Simulation summary

compound  space group  functional  result
A15 Ta3Si  Pm-3n  GGA-PBEsol  conventional cell volume 130.5 Å³; number of atoms in the cell 8
strontium cadmium oxide (SrCd₅O₆)  No. 12  MACE-MPA-0+D3(BJ) (machine-learned potential)  conventional cell volume (Z = 2) 331.1 Å³; volume per atom 13.80 Å³
potassium bismuth sulfide (KBiS₂)  No. 160  r²SCAN  conventional cell volume (hexagonal axes) 329.8 Å³; number of formula units Z 3
indium tungsten oxide (In₂W₃O₁₂)  No. 60  r²SCAN  conventional cell volume (68 atoms) 1274 Å³
yttrium indium iridium oxide (YInIr₂O₇)  No. 74  HISS  conventional cell volume (44 atoms) 498.9 Å³; volume per atom 11.34 Å³
CsAuS  Cmcm  DFT-LDA  conventional cell volume (12 atoms) 362.3 Å³
Al₃PAs₂  No. 5  GGA-PBEsol  conventional cell volume (24 atoms) 528.2 Å³
GdIr2  Fd-3m  r²SCAN  conventional cell volume (24 atoms) 433.0 Å³
AuAlSe2  P3m1  GGA-PBEsol  conventional cell volume 98.76 Å³; number of formula units Z 1
calcium bismuth oxide (Ca₂Bi₂O₇)  No. 74  SevenNet-0 (machine-learned potential)  conventional cell volume 650.0 Å³; number of formula units Z 4
B1 CaS  -  SevenNet-l3i5 (machine-learned potential)  conventional cell volume (Z = 4) 186.9 Å³
Ta-Rh-Pd compound Ta₂RhPd  No. 123  SOGGA11  conventional cell volume (Z = 1) 64.83 Å³
rubidium strontium germanide (RbSr₄Ge₅)  No. 63  GGA-PBE  conventional cell volume 1234 Å³; number of formula units Z 4; volume per atom 30.86 Å³
Ta5W4B2  Cmmm  r²SCAN  conventional cell volume (Z = 2) 324.7 Å³
Cd₈S₂Te₅Se  No. 1  HISS  conventional cell volume 500.5 Å³; number of atoms in the cell 16
strontium cobalt fluoride (SrCoF₆)  No. 148  r2SCAN+U  conventional cell volume (hexagonal axes, 24 atoms) 328.8 Å³; volume per atom 13.70 Å³